Computed values

According to r2SCAN+rVV10, MoNa2Br6 [R-3] has a heat of formation of -1.36 eV atom⁻¹.
At the r2SCAN+U level, Fe2CaNaSi4O12 [P1] shows a heat of formation of -2.79 eV atom⁻¹.
According to DFT-LDA, Mg2ZnAs2 [P3m1] (remark: doubtful: it includes the strain energy of another functional's geometry) has a heat of formation of -0.47 eV atom⁻¹.
According to r2SCAN meta-GGA, BaBOF3 [P21/c] has a heat of formation of -3.57 eV atom⁻¹.
At the r2SCAN meta-GGA level, BaHCl [P4/nmm] shows a heat of formation of -1.86 eV atom⁻¹.
At the r2SCAN meta-GGA level, Rh2CoGe4 [C2/m] shows a heat of formation of -0.28 eV atom⁻¹.
At the r2SCAN meta-GGA level, ZnCuRbF6 [Imma] shows a heat of formation of -2.35 eV atom⁻¹.
According to r2SCAN+rVV10, NaSeBr4 [P-1] has a heat of formation of -0.64 eV atom⁻¹.
According to DFT (PBE), double perovskite NbAlSr2O6 has a heat of formation of -2.99 eV atom⁻¹.
At the SCAN+rVV10 level, TiGe3C4 [R3m] shows a heat of formation of 0.24 eV atom⁻¹.
According to r2SCAN meta-GGA, FePt8Ga2 [C2/m] has a heat of formation of -0.35 eV atom⁻¹.
At the r2SCAN meta-GGA level, AuPd14Cr [P4/mmm] shows a heat of formation of -0.05 eV atom⁻¹.